Simulation summary

r2SCAN predicts that Ag2Au3 in #12 (at 2 GPa) (remark: without LO-TO splitting) has a highest zone-center phonon frequency of 155 cm-1.
r2SCAN predicts that Nd(OH)2Cl in P21/m has an electron density of states mass of 0.97 m_e, an effective density of conduction states at 300 K of 2.4e+19 per cm³, a distance to the next conduction band of 0.65 eV, a hole mass of 1.7 m_e, a hole density of states mass of 1.8 m_e and an effective density of valence states at 300 K of 6.2e+19 per cm³.
r2SCAN predicts that In6MgSr in #38 has a permittivity at 633 nm (ε1) of -22 and a permittivity at 633 nm (ε2) of 21.
HSE06 predicts that K2O6UW in #139 has a sizes of the largest moments within atomic spheres (U) of 0.88 μB and a sizes of the largest moments within atomic spheres (W) of 0.37 μB.
r²SCAN+rVV10 predicts that Br6NpZn in #162 has a calculated band gap of 1.49 eV.
r²SCAN+rVV10 with HSE06 band edges predicts that the monolayer WSe2/NbC(100) interface (remark: this method failed a lab check: a barrier's change between two contacts, against spectra) has an electron barrier of 0.361 eV and a hole barrier of 1.39 eV.
r2SCAN predicts that Sc2AuGe2 in P4/mbm has a shear modulus of 54.8 GPa, a Young's modulus of 140 GPa, a Poisson ratio of 0.28, a density of 7.77 g/cm³, a hydrostatic bulk modulus of 107 GPa and a universal anisotropy index of 0.40.
r2SCAN gives KTl2Sc3F12 in R-3m a mean electron effective mass of 12.00 m_e.